crystal; symmetry; system; theory; result
(110)-oriented monoclinic V₂NiO₆ surface; #15; -; r²SCAN+U; surface IP 8.6 eV
tetragonal GaCaN; #129; -; r²SCAN; "N_3d(EF) of Ca in states/(eV·Ca atom) 0.049; N_4s(EF) of Ga in states/(eV·Ga atom) 0.047; N_4p(EF) of Ga in states/(eV·Ga atom) 0.16; N_2p(EF) of N in states/(eV·N atom) 0.14"
tetragonal InAu₂Pd₉; #123; -; r²SCAN; "interband imaginary permittivity ε″ at 0.5 eV 119; interband imaginary permittivity ε″ at 0.75 eV 53; interband imaginary permittivity ε″ at 1 eV 37; interband imaginary permittivity ε″ at 1.25 eV 30; interband imaginary permittivity ε″ at 1.5 eV 23; interband imaginary permittivity ε″ at 2 eV 16"
AgAlTeSe; I212121; Al vacancy, in the growth that favours it most; r²SCAN+rVV10 with HSE06 band edges; "energy of formation for net charge +3 with the electron chemical potential at the VBM 2.07 eV; energy of formation for net charge +2 with the electron chemical potential at the VBM 2.56 eV; energy of formation for net charge -1 with the electron chemical potential at the VBM 2.87 eV; energy of formation for net charge -2 with the electron chemical potential at the VBM 4.04 eV; energy of formation for net charge -3 with the electron chemical potential at the VBM 5.77 eV"